Within r2SCAN+rVV10 with spin-orbit coupling, Bi2Cs4Na [R-3m, no. 166] (element: Bi) is found to have an electric field gradient Vzz at the Bi site of 96.42 10²¹ V/m², a ηQ(Bi) of 0.00, a quadrupolar coupling constant CQ of ²⁰⁹Bi of 983.9 MHz and a highest nuclear quadrupole resonance frequency of ²⁰⁹Bi of 164.0 MHz. PbBi2O6 [P-31m] was studied in r2SCAN+rVV10, where its electric field gradient Vzz at the Bi site equals 13.46 10²¹ V/m², its ηQ(Bi) equals 0.00 and its quadrupolar coupling constant CQ of ²⁰⁹Bi equals 137.35 MHz.